When Li2VInO4 in P2/m is calculated with SevenNet-0 (machine-learned potential), the volume of the unit cell is 84.02 Å³, the number of formula units Z is 1 and the volume per atom is 10.50 Å³.